Simulation summary

With DFT-r2SCAN, we obtain for Y4PdSn8 (Pmm2) a density of states at the Fermi energy including spin-orbit interaction of 0.34 per eV per atom.

Calculations on HfTi$_2$Se (Cmcm) with DFT-r2SCAN yield a density of states at the Fermi energy including spin-orbit interaction of 0.57 per eV per atom.

With r2SCAN+rVV10, we obtain for La$_2$SnTe (R$\bar{3}$m) a density of states at the Fermi energy including spin-orbit interaction of 0.17 per eV per atom.

With DFT-r2SCAN, we obtain for NbVPt4 (Pmmm) a density of states at the Fermi energy including spin-orbit interaction of 0.50 per eV per atom and an atomization energy per atom with SOC of 5.92 eV per atom.

With DFT-r2SCAN, we obtain for Sr$_2$CoIr$_2$ (Immm) a density of states at the Fermi energy including spin-orbit interaction of 0.38 per eV per atom.

With DFT-r2SCAN, we obtain for BaIrPdGa2 (P4/nmm) a density of states at the Fermi energy including spin-orbit interaction of 0.54 per eV per atom.

With DFT-r2SCAN, we obtain for Ta$_2$Ga$_3$Al$_3$ (P$\bar{4}$m2) a density of states at the Fermi energy including spin-orbit interaction of 0.12 per eV per atom.

With DFT-r2SCAN, we obtain for Ba$_2$Pt$_4$GaSb$_3$ (P$\bar{4}$m2) a density of states at the Fermi energy including spin-orbit interaction of 0.53 per eV per atom.

Calculations on Fe$_4$Pt (I4/m) with DFT-r2SCAN yield a density of states at the Fermi energy including spin-orbit interaction of 0.52 per eV per atom and an atomization energy per atom with SOC of 4.88 eV per atom.

With DFT-r2SCAN, we obtain for Sc$_2$Au$_3$Zn (P$\bar{3}$m1) a density of states at the Fermi energy including spin-orbit interaction of 0.46 per eV per atom.

Calculations on Pd6BiSb (P4/mmm) with DFT-r2SCAN yield a density of states at the Fermi energy including spin-orbit interaction of 0.79 per eV per atom.

Calculations on Ba2IrGe2 (C2/m) with DFT-r2SCAN yield a density of states at the Fermi energy including spin-orbit interaction of 0.41 per eV per atom.

Calculations on TiVW (Imma) with DFT-r2SCAN yield a density of states at the Fermi energy including spin-orbit interaction of 1.32 per eV per atom and an atomization energy per atom with SOC of 5.60 eV per atom.

Calculations on ZrTi$_6$Pb$_4$ (R$\bar{3}$m) with DFT-r2SCAN yield a density of states at the Fermi energy including spin-orbit interaction of 0.58 per eV per atom.

With DFT-r2SCAN, we obtain for Ta3Rh4Pd (Pmma) a density of states at the Fermi energy including spin-orbit interaction of 0.69 per eV per atom.

With DFT-r2SCAN, we obtain for La$_6$CoIrSn$_2$ (C2/m) a density of states at the Fermi energy including spin-orbit interaction of 0.62 per eV per atom.

With DFT-r2SCAN, we obtain for Y2Pt8As (Amm2) a density of states at the Fermi energy including spin-orbit interaction of 0.43 per eV per atom.

Calculations on V$_6$CoPt (Pm$\bar{3}$) with DFT-r2SCAN yield a density of states at the Fermi energy including spin-orbit interaction of 0.87 per eV per atom and an atomization energy per atom with SOC of 5.01 eV per atom.

With DFT-r2SCAN, we obtain for Ba$_2$MgPd$_3$Sn$_4$ (P$\bar{4}$m2) a density of states at the Fermi energy including spin-orbit interaction of 0.50 per eV per atom.

With DFT-r2SCAN, we obtain for Hf$_2$TiN$_2$ (C2/m) a density of states at the Fermi energy including spin-orbit interaction of 0.37 per eV per atom and an atomization energy per atom with SOC of 6.87 eV per atom.

With DFT-r2SCAN, we obtain for Zr$_3$BTe (Cmcm) a density of states at the Fermi energy including spin-orbit interaction of 0.39 per eV per atom.

With DFT-r2SCAN, we obtain for Ca3Au2Ge3 (Cmcm) a density of states at the Fermi energy including spin-orbit interaction of 0.34 per eV per atom.

Calculations on Sr2CaPd3Pt6 (R-3m) with DFT-r2SCAN yield a density of states at the Fermi energy including spin-orbit interaction of 0.65 per eV per atom.

Calculations on RuPtSb$_6$ (C2/m) with r2SCAN+rVV10 yield a density of states at the Fermi energy including spin-orbit interaction of 0.003 per eV per atom.

Calculations on Y$_4$FeSn (P$\bar{1}$) with DFT-r2SCAN yield a density of states at the Fermi energy including spin-orbit interaction of 0.48 per eV per atom.

With DFT-r2SCAN, we obtain for AgCuPuS3 (P-1) a density of states at the Fermi energy including spin-orbit interaction of 0.37 per eV per atom.

Calculations on BaIr3Sn2 (P6/mmm) with DFT-r2SCAN yield a density of states at the Fermi energy including spin-orbit interaction of 0.35 per eV per atom.

With r2SCAN+rVV10, we obtain for Ag$_3$HfS$_4$ (P$\bar{4}$3m) a density of states at the Fermi energy including spin-orbit interaction of 0.73 per eV per atom.

Calculations on Ba$_5$Sb$_5$As$_2$ (C2/m) with r2SCAN+rVV10 yield a density of states at the Fermi energy including spin-orbit interaction of 0.39 per eV per atom.

Calculations on La$_4$Pd$_3$Sb$_8$ (P$\bar{4}$m2) with r2SCAN+rVV10 yield a density of states at the Fermi energy including spin-orbit interaction of 0.64 per eV per atom.

With DFT-r2SCAN, we obtain for Y$_3$Sc$_7$Ir$_4$ (C2/m) a density of states at the Fermi energy including spin-orbit interaction of 1.05 per eV per atom and an atomization energy per atom with SOC of 5.35 eV per atom.

Calculations on TaVGeC (P6$_3$mc) with DFT-r2SCAN yield a density of states at the Fermi energy including spin-orbit interaction of 0.38 per eV per atom.